Calculated properties

Sc4TlIn3Se8 (R-3m) by r2SCAN => heat of formation -1.39 eV/atom